First-principles data

r2SCAN+rVV10 run on monoclinic Zn2In2Se5 (C2, #5) finished: cell volume (Z = 8) = 1863 Å³
LDA run on cubic Ga4P3Bi (P-43m, #215) finished: cell volume (Z = 1) = 179.0 Å³
HSE06 run on tetragonal TiMnIr8 (P4/m, #83) finished: cell volume (10 atoms) = 141.3 Å³
LDA run on trigonal Hg3SeTe2 (P3m1, #156) finished: cell volume = 191.8 Å³, number of atoms in the cell = 6
PET-MAD-S 1.6 (machine-learned potential) run on BaLa2Zn3 (P4/mmm) finished: cell volume = 170.7 Å³, number of formula units Z = 1, volume per atom = 28.45 Å³
PBE run on cubic Sc4Ir7Sn6 (Im-3m, #229) finished: cell volume (Z = 2) = 635.8 Å³
rVV10 run on carbon dioxide-III (remark: doubtful: two programs disagree under rVV10) finished: cell volume (12 atoms) = 167.8 Å³
r²SCAN run on LaAu2Ge2 (P4/nmm) finished: cell volume (Z = 2) = 210.8 Å³, volume per atom = 21.08 Å³